Compound & Space group & Method & Result \\
\hline
tetragonal BaRh$_{2}$Ge$_{2}$ & I4/mmm, No. 139 & r2SCAN meta-GGA & volume of the conventional unit cell 214.0 Å³; number of atoms in the cell 10 \\
tetragonal RuCuAl$_{2}$ & P4/mmm, No. 123 & HSEsol & unit cell volume 51.58 Å³; number of atoms in the cell 4; volume per atom 12.89 Å³ \\